compound, system, theory, monochromatic cell efficiency η at 405 nm [%], open-circuit voltage under 405 nm laser illumination [V], short-circuit current per unit incident power under 405 nm laser illumination [mA/W], FF under 405 nm laser irradiation [%]
monazite-type lead chromate, "light: 405, lifetime: 1, gap: HSE06, bands: semilocal", "a photovoltaic cell's simulation (drift-diffusion, with HSE06's gap and AMSET on r²SCAN's bands)", 56.1, 2.33, 290, 83